At the r2SCAN level, Ti2CoIr9 (P4/mmm) shows a bulk modulus K of 320 GPa.
At the r2SCAN level, CuFe2Ti3 (P4/mmm) shows a 3d-projected local density of states at the Fermi level per eV per titanium atom of 0.77, a 3d-projected local density of states at the Fermi level per eV per iron atom of 0.50 and a 3d-projected local density of states at the Fermi level per eV per copper atom of 0.22.